Calculated properties

With GGA-PBEsol, we obtain for PbZnSSe (P4/mmm) a volume of the unit cell (4 atoms) of 89.64 Å³.
With r²SCAN, we obtain for BaInSiH (P3m1) a volume of the unit cell (4 atoms) of 93.57 Å³.
With r²SCAN, we obtain for Rb2AsPS4 (P1) a volume of the unit cell (8 atoms) of 252.0 Å³.
Calculations on Dy2Se3 (dysprosium(III) selenide) (Pnma) with HSE06+D3 yield a volume of the unit cell (20 atoms) of 461.0 Å³ and a volume per atom of 23.05 Å³.
With GFN1-xTB (tight binding), we obtain for Ag8Zr (I4/mmm) a volume of the unit cell (18 atoms) of 352.3 Å³.
Calculations on B2 MnPd (Pm-3m) with HSE (remark: not the ground state) yield a volume of the unit cell (2 atoms) of 31.29 Å³.
Calculations on NaAlSi (P4/nmm) with GGA-PBE yield a volume of the unit cell (6 atoms) of 125.6 Å³ and a volume per atom of 20.93 Å³.
Calculations on ordered ZnSe0.5Te0.5 (P3m1) with Stillinger-Weber (force field) yield a volume of the unit cell of 102.6 Å³ and a number of atoms in the cell of 4.
With GGA-PBE, we obtain for Au2Ta2P3Cl3 (Amm2) a volume of the unit cell (20 atoms) of 391.8 Å³ and a volume per atom of 19.59 Å³.
With HSE, we obtain for SbB3P2As2 (P3m1) a volume of the unit cell (8 atoms) of 124.9 Å³.
With r²SCAN, we obtain for AuCuCl6 (R-3) a volume of the unit cell (hexagonal axes, 24 atoms) of 537.1 Å³ and a volume per atom of 22.38 Å³.
Calculations on EuGe2-type CaSi2 (P-3m1) with GGA-PBEsol yield a volume of the unit cell (Z = 1) of 62.48 Å³ and a volume per atom of 20.83 Å³.
Calculations on Ru2AgGa4 (I4/mmm) with HISS+SOC yield a volume of the unit cell (Z = 2) of 215.0 Å³.
With r²SCAN, we obtain for CaAl5P3 (P2_1/m) a volume of the unit cell (Z = 8) of 1443 Å³.
Calculations on LiBaAs (P-6m2) with r²SCAN yield a volume of the unit cell of 81.54 Å³ and a number of atoms in the cell of 3.
Calculations on CuPt-ordered InAs0.5Sb0.5 (R3m) with PBE+D3 yield a volume of the unit cell (hexagonal axes, 12 atoms) of 390.4 Å³ and a volume per atom of 32.54 Å³.